Within PBEsol, orthorhombic CoNi in Pmma is found to have an orbital moment of the most magnetic element of 0.070 μ_B.